DFT results

Sc2BC2 in I4/mmm, (001) surface, ending in Sc over C by r²SCAN => surface energy 2.0 J/m²
La5Ru2Pd in I4/mcm by r²SCAN => volume 27 Å³ per atom
KV3F9 in Amm2 by r2SCAN+U => theoretical band gap 0.0 eV
KLiPuO3 in P21/m by HSE06 => theoretical band gap 2.6 eV
rubidium gold sulfide (RbAuS) in Cmcm by r2SCAN+rVV10 => highest phonon frequency 345 cm-1, highest longitudinal phonon frequency at gamma 345 cm-1, mean phonon frequency 132 cm-1, Debye temperature of the mean phonon frequency 253 K, widest phonon gap 119 cm-1, zero point energy 24.5 meV/atom
Ca-Pd compound Ca3Pd2 in R-3 by r²SCAN => shear modulus 19.4 GPa, Young's modulus 50.3 GPa, Poisson ratio 0.30, density 4.27 g/cm³, hydrostatic bulk modulus 41.2 GPa, universal anisotropy index 0.16
La-Pt compound La2Pt in I4/mcm by r²SCAN => volume 30 Å³ per atom
Sr2CuH2Se4O12 in P-1 by r2SCAN shifted to the HSE06 gap => refractive index at long wavelengths 1.75, electronic permittivity 3.07, refractive index at 589 nm 1.78, birefringence at long wavelengths 0.138, birefringence at 589 nm 0.154, Abbe number 42
Y-Mg-Cu-Au compound Y3Mg3Cu2Au in P-62m by r²SCAN => unscreened plasma energy of free electrons 3.70 eV, least unscreened plasma energy over polarisations 3.05 eV, lowest plasmon 11.71 eV, plasmonic quality −ε1/ε2 at 633 nm 0.44, sunlight absorbed by an opaque piece 35 %, daylight through a 10 nm film 30 %
NbSiTe in P4/nmm by r2SCAN+rVV10 => mean Bader charge (Nb) 1.09 e, mean Bader charge (Si) -0.43 e, mean Bader charge (Te) -0.66 e
Ag-Au-Ga compound Ag6Au5Ga in C2/m by r²SCAN => mean interband ε2 from 800 to 2500 nm 27
CaFeRhGe2 in I-4m2 by r²SCAN => log moment slope with log volume 0.66, hydrostatic bulk modulus 100 GPa